Formula & Symmetry & Functional & Unit cell volume [Å³] & Number of formula units Z & Volume per atom [Å³] \\
\hline
PrSiI & P-3m1, No. 164 & rev-vdW-DF2 & 177.0 & 2 & 29.50 \\